{"formula": "film of epitaxial Lu₂O₃ on Si(111)", "xc": "r2SCAN+rVV10", "remark": "not checked against measurements", "film ε_∞,zz (z along the surface normal)": 3.88}